First-principles data

Task: estimate the HSE06 result for FeCoPt4Ni4 (P4mm).
Answer: volume 13.3 Å³/atom

Q: What does r2SCAN+SOC give for the (001) surface of SrMg2Rh (Cmcm) (4.0 Å film)?
A: The surface energy is 0.78 J/m2.

Q: What does PBEsol give for a (110)-oriented orthorhombic Lu2Ti4Ga3N3 surface (Cmcm, no. 63)?
A: The work function is 3.37 eV.

Q: What does HSE06 give for CaYAuSe3 (P21/m)?
A: The theoretical least direct gap is 0.46 eV, the theoretical band gap with spin-orbit coupling is 0.42 eV and the theoretical least direct gap with spin-orbit coupling is 0.42 eV.